Computed values

At the r2SCAN+rVV10 level, TiP$_2$S$_8$ [P$\bar{4}$n2, tetragonal] shows a first moment of the normalized titanium partial phonon density of states of 253 cm-1, a first moment of the normalized phosphorus partial phonon density of states of 399 cm-1 and a first moment of the normalized sulfur partial phonon density of states of 249 cm-1.
At the r²SCAN level, La$_5$Ni$_4$ [C2/m, monoclinic] shows a shortest Ni–Ni bond length of 2.56 Å and a closest La–Ni contact distance of 2.80 Å.
At the r²SCAN level, NbMnSn4 [P6222] shows a Mn-projected spin moment magnitude from a calculation with spin-orbit coupling of 3.74 μB and a net μ$_{spin}$ (SOC) of 3.42 μB per formula unit.
According to r²SCAN, CaLaAl$_3$O$_7$ [P2$_1$, monoclinic] has an elastic stiffness constant C$_{11}$ of 198 GPa, an elastic stiffness constant C$_{12}$ of 70.2 GPa, an elastic stiffness constant C$_{13}$ of 70.8 GPa, an elastic stiffness constant C$_{22}$ of 209 GPa, an elastic stiffness constant C$_{23}$ of 90.6 GPa and an elastic stiffness constant C$_{33}$ of 204 GPa.
At the r2SCAN+rVV10 level, CdI2-type zirconium ditelluride shows a cell volume per atom of 30.9 Å³/atom.
At the r2SCAN + SOC level, p-type carriers in Cu$_3$NbO$_4$ [I$\bar{4}$2m, tetragonal] (remark: The undoped crystal's own electrons and holes change the coefficient by 10 μV/K or more up to 10²¹ per cm³ at 300 K, up to 10²¹ at 600 K and up to 10²¹ at 900 K, and the second set's often at heavier doping and lower temperature too. Those values, of which some even have their sign reversed, hang on the overlap, and on giving electrons and holes the same relaxation time. r2SCAN can close a real gap. HSE06 gives these bands a gap of 1.35 eV) shows a peak τ-scaled power factor σS²/τ at 300 K of 13 ×10¹⁰ W/(m K² s) and a peak τ-scaled power factor σS²/τ at 600 K of 3.0 ×10¹⁰ W/(m K² s).
According to r²SCAN, ZrTi2Nb6 [C2/m] has a formation energy per atom of 0.06 eV/atom.
At the r2SCAN+rVV10 level, C5H10Ag2N4S2 [P2/c] shows a m$_h$* (25° from a*) of 1.5 m_e, a m*$_h$,b of 8.9 m_e and a hole effective mass at 3° from [10$\bar{1}$] of 11 m_e.
At the r2SCAN+rVV10 with HSE06 band edges level, Sm on the Al site in Al$_2$SbAs [P$\bar{4}$m2, tetragonal] (Δμ at the growth limit of lowest defect ΔH$_f$) shows a formation energy in the +1 charge state with the Fermi level at the valence band maximum of 2.43 eV, a formation energy in the 0 charge state with the Fermi level at the valence band maximum of 2.26 eV and a formation energy in the -1 charge state with the Fermi level at the valence band maximum of 3.91 eV.
At the r²SCAN level, Ba$_6$SrCa$_8$ [R$\bar{3}$, rhombohedral] shows a magnetic moment per atom of 0.00 μB/atom.
According to HSE, the hafnium 4f7/2 core state in Hf$_7$ZrO$_{16}$ [I$\bar{4}$m2, tetragonal] has a binding energy relative to the valence band maximum of 13.51 eV.
According to GGA-PBEsol, sodium trihydrogen selenite (NaH$_3$Se$_2$O$_6$) [P2$_1$/c, monoclinic] has a unit-cell edge length a of 5.758 Å, a b-axis lattice constant of 4.789 Å, a lattice parameter c of 11.583 Å and a β of 118.06 deg.
At the HSE level, PbVF$_6$ [P$\bar{1}$, triclinic] shows a largest magnitude of the magnetisation integrated over one V-centred atomic sphere of 0.78 μB.
According to HSE06 + SOC, p-type carriers in CuAl$_3$As$_2$Se$_2$ [P$\bar{4}$m2, tetragonal] has a peak τ-scaled power factor σS²/τ at 300 K of 10 ×10¹⁰ W/(m K² s), a peak τ-scaled power factor σS²/τ at 600 K of 28 ×10¹⁰ W/(m K² s) and a peak τ-scaled power factor σS²/τ at 900 K of 46 ×10¹⁰ W/(m K² s).
At the r2SCAN with HSE06 band edges level, the Se vacancy in CuZnGaSe$_3$ [Cm, monoclinic] (under growth conditions most conducive to the defect, on the 2a site at (0.5, 0, 0.76)) (remark: further charges may be stable) shows a formation energy in the +2 charge state with the Fermi level at the valence band maximum of 1.78 eV and a formation energy in the 0 charge state with the Fermi level at the valence band maximum of 2.12 eV.
According to SevenNet-l3i5 (machine-learned potential), MgScCu2 [Fm-3m] (+2% biaxial strain in the (111) plane, other dimensions held) has a lowest optical-branch frequency at the BZ center (negative for an imaginary mode) of 98.05 cm-1.